Laboratory data

In the laboratory, PuP2O7 (α, Pa-3, Z = 4, cubic) shows a volume of the unit cell of 627.7 Å³.
In the laboratory, UCu2Ge2 (ThCr2Si2 type, I4/mmm, Z = 2) shows a volume of the unit cell of 168.1 Å³.